At the r2SCAN level, La2Au3SnGe4 (P-4m2) shows a σ_abs/V for a small spherical nanoparticle in water at λ = 400–700 nm of 14 μm²/μm³ and a σ_abs/V for a small spherical nanoparticle in water at λ = 700–1350 nm of 4.3 μm²/μm³.
According to r2SCAN, La2PtAu (P2_1/m) has a 5d-projected electron count per Au site in the occupied bands of 9.5 and a DOS-weighted average of E − EF over occupied Au 5d states of -5.17 eV.
According to HSE06, MnAl3Sb3Se (R3m) has an energy of the lowest non-ferromagnetic order relative to the ferromagnetic state of -23 meV per magnetic atom.
According to r2SCAN with spin–orbit coupling, electrons in K2PtTe2 (Immm) (remark: The undoped crystal's own electrons and holes change the coefficient by 10 μV/K or more up to 10¹⁸ per cm³ at 900 K, and the second set's often at heavier doping and lower temperature too. Those values hang on the gap, and on giving electrons and holes the same relaxation time. r2SCAN usually makes a gap too narrow. HSE06 gives these bands a gap of 1.39 eV) has a S at carrier concentration 1e+18 cm⁻³ and T = 600 K of -646 uV/K, a S at carrier concentration 1e+19 cm⁻³ and T = 600 K of -448 uV/K, a S at carrier concentration 1e+20 cm⁻³ and T = 600 K of -250 uV/K and a S at carrier concentration 1e+21 cm⁻³ and T = 600 K of -70 uV/K.
According to r2SCAN, SrIn (Pmma) has an unscreened Drude ħω_p of 4.25 eV, a lowest of the three principal unscreened plasma energies of 3.03 eV, a first (lowest) plasmon energy of 10.21 eV, a LSPR quality factor −ε′/ε″ (λ = 633 nm) of 0.17, a total solar absorptance of an opaque surface of 37 % and a VLT (10 nm film) of 27 %.
According to r2SCAN, Ni9CuGe2 (P4/mmm) has a D(EF) of 0.79 per eV per atom.
At the r2SCAN level, SrGeOSe2 (P2_12_12_1) shows a square root of the a-axis mean-square displacement of Sr at 298 K of 0.130 Å, an RMS atomic displacement (Sr, b axis, 298 K) of 0.122 Å, an rms thermal displacement of Sr atoms parallel to c at 298 K of 0.145 Å, a square root of the a-axis mean-square displacement of Ge at 298 K of 0.102 Å, an RMS atomic displacement (Ge, b axis, 298 K) of 0.097 Å and an rms thermal displacement of Ge atoms parallel to c at 298 K of 0.100 Å.
At the HSE06 level, Rb3Ca2NpO6 (C2/m) shows a calculated minimum vertical gap between the valence and conduction bands of 3.15 eV.
At the r2SCAN level, Sc3NiIr2 (P-3m1) shows a N(EF) including spin-orbit coupling of 0.48 per eV per atom and a cohesive energy per atom with spin-orbit coupling (SOC) of 5.80 eV per atom.
At the HSE06 level, CoPt3 (Pm-3m) (+3% biaxial strain parallel to (001), zero out-of-plane strain) shows a lowest zone-center optical phonon frequency (negative if imaginary) of 93.73 cm⁻¹.
According to r2SCAN+rVV10, Ag2BeBr4 (I-42m) has a valence-band hole effective mass within the ab plane of 1.7 m_0 and a c-axis hole effective mass of 1.9 m_0.
According to r2SCAN, ZrRhAs (F-43m) (at 600 K) has a 3rd-order/2nd-order force ratio in percent for thermal displacements with classical statistics of 18, a percent of heat-carrying phonon scattering due to four-phonon processes of 12 and a percentage contribution of tunneling to thermal conductivity of 1.
At the r2SCAN level, the NiCd(101) surface (P4/mmm) (nonmagnetic calculation) shows a surface energy γ of 1.19 J/m^2.
According to HSEsol, a 2D sheet of Hf2TaSe6 (R-3) (3 ML) has a workfunction of 5.02 eV.
At the r2SCAN level, Y2RhIr3Ga4 (P-4m2) shows a η of the EFG at Y of 1, an EFG tensor eigenvalue Vzz for Rh of 11.0 ×10²¹ V/m² and a η of the EFG at Rh of 0.00.
At the r2SCAN+U+rVV10 and HSE06 level, CoMnS2 (P-4m2) shows a k²_max (thickness-shear mode) of 5.9 %, a thin-film piezo coefficient e31f (max.) of 0.46 C/m² and a max. energy harvesting FoM of 2.8 GPa.
According to r2SCAN+rVV10 and r2SCAN, CaYAsSe (R3m) has a Frohlich constant for electrons of 0.794, a stabilisation energy of the electron polaron of 24 meV, an electron polaron effective mass of 0.36 m_0, a hole Fröhlich parameter αh of 0.883, an E_bind of the hole polaron of 27 meV and a polaron-renormalized hole effective mass of 0.53 m_0.
According to r2SCAN+rVV10 shifted to the HSE06 gap, LuTeAt (Pmmn) has a refractive index na at 589 nm of 2.87, an index of refraction for b-polarized light (589 nm) of 2.99 and a c-axis refractive index at 589 nm of 2.66.
At the r2SCAN level, La4AgAl (P4/mmm) shows a distance between the nearest lanthanum and aluminum atoms of 3.28 Å and a distance between the nearest lanthanum and silver atoms of 3.30 Å.
According to r2SCAN, Y3PtGe3 (C2/m) has a Drude plasma frequency of 2.55 eV, a root-mean-square Fermi velocity of 3.34 ×10⁵ m/s, a ρλ of 26.8 ×10⁻¹⁶ Ω m², a lowest Drude plasma frequency of 2.20 eV, a Drude plasma energy (maximum over directions) of 2.88 eV and a ρλ product along the best axis of 20.7 ×10⁻¹⁶ Ω m².
At the r2SCAN level, La2In (Cmcm) shows an Im ε_inter at ħω = 3 eV of 10 and an Im ε_inter at ħω = 5 eV of 6.8.
According to r2SCAN+rVV10, glassy Ge27As27Se20S26 (at.%) (remark: a learned potential made the glass) has a density of 4.00 g/cc.
At the PBEsol level, Hf substituting for W in Fe2W Laves phase (with 8.33% hafnium) (remark: doubtful) shows a total spin moment per cell of 12.97 μB and a maximum site-projected spin moment of 1.069 μB.
At the HSE06 level, VBr2·2H2O (C2/m) shows a max. abs. magnetic moment per V atom (within atomic spheres) of 2.25 μB.